First-principles data

With HSE06, we obtain for cubic CuPd₂Mn (space group Fm3̄m) a volume of 14.5 Å³ per atom. Calculations on tetragonal CuNi₂Sc₂ (space group P4/mbm) with r2SCAN yield an interband ε2 (3 eV) of 12 and an interband ε2 (5 eV) of 7.4. Calculations on Cu3Cr8SnS16 (space group R3m) with r2SCAN (remark: metallic, and in good metals electrons carry most of the heat) yield a bulk over shear modulus of 2.41, a longitudinal sound speed of 5.92 km/s, a transverse sound speed of 3.06 km/s, a mean sound speed of 3.43 km/s, a Debye temperature of 391 K and a minimum lattice thermal conductivity of 0.98 W/(m K). With r²SCAN with HSE06 band edges, we obtain for Se_{As} in monoclinic IrRhTi₂As₂ (space group Pm) (site 1a at 0.37 0 0.12, in the growth that favours it most) (remark: further charges may be stable) a formation energy with Fermi level at valence band top (charge +1) of 0.30 eV and a formation energy with Fermi level at valence band top (charge 0) of 2.02 eV.